With r2SCAN+rVV10, we obtain for Cs2NdGdS4 (#164) a minimum gadolinium–sulfur bond distance d_min of 2.81 Å, a minimum neodymium–sulfur bond distance d_min of 2.85 Å and a minimum cesium–sulfur bond distance d_min of 3.47 Å.